DFT results

According to r²SCAN, V12MoAu3 (#47) has a net spin moment of 0.00 μ_B/atom. According to r2SCAN+rVV10, LiCaSi2 (#62) has a net spin moment of 0.00 μ_B/atom. At the r²SCAN level, La2ZnGa2 (#12) shows a net spin moment of 0.06 μ_B/atom. According to r²SCAN, Mn3Fe2Co2 (#69) (+0.8% [001] uniaxial strain) has a net spin moment of 2.88 μ_B/atom. According to r2SCANh, Sr24W7MoO48 (#2) has a net spin moment of 0.00 μ_B/atom. At the r²SCAN level, Y2FeCo2 (#71) shows a net spin moment of 0.00 μ_B/atom. At the r²SCAN level, AgAu2O4 (I41/a) shows a net spin moment of 0.14 μ_B/atom. According to r²SCAN, Nb3Mn8Al (#8) has a net spin moment of 0.00 μ_B/atom. At the r²SCAN level, chenite Pb4Cu(SO4)2(OH)6 shows a net spin moment of 0.04 μ_B/atom. At the r2SCAN+rVV10 level, La6MnBi2 (#189) shows a net spin moment of 0.15 μ_B/atom. According to PBEsol, CoBi2O6 (#162) (remark: doubtful: two programs disagree under PBEsol) has a net spin moment of 0.28 μ_B/atom. At the HSE06 level, IrCo5 (#189) (remark: doubtful: it relaxed to a cell whose proportions differ from the given one's by over 8%) shows a net spin moment of 1.77 μ_B/atom. According to r2SCAN+rVV10, Pd4As3Se5 (#146) has a net spin moment of 0.00 μ_B/atom. According to r²SCAN, Mn2Rh6B (#225) has a net spin moment of 0.00 μ_B/atom. At the r2SCAN+rVV10 level, NbSeO4 (#25) shows a net spin moment of 0.00 μ_B/atom. According to revTPSS, WRuCo2 (#119) has a net spin moment of 0.51 μ_B/atom.